Ba13In2 [P-1]
functional: r2SCAN
n(Ba 5p) per atom summed over filled states: 6.0
normalized first moment of the occupied Ba 5p projected density of states about EF: -14.68 eV
n(In 5s) per atom summed over filled states: 1.7
normalized first moment of the occupied In 5s projected density of states about EF: -4.93 eV
n(In 5p) per atom summed over filled states: 3.5
normalized first moment of the occupied In 5p projected density of states about EF: -0.81 eV

rhodium(111) contact to lead iodide monolayer
functional: r²SCAN+rVV10
rigid work of separation: 0.686 J/m²
vertical distance between the monolayer and the surface: 2.762 angstrom
work function Φ of the contact: 5.298 eV
sheet-induced vacuum level shift: -1.005 eV

ScMgAg2 [P4/mmm]
functional: r2SCAN
DOS(EF): 0.54 per eV per atom

Ti2NiAl [I4/mmm]
functional: r2SCAN
average QTAIM charge of Ti: 0.68 e
average QTAIM charge of Ni: -1.70 e
average QTAIM charge of Al: 0.34 e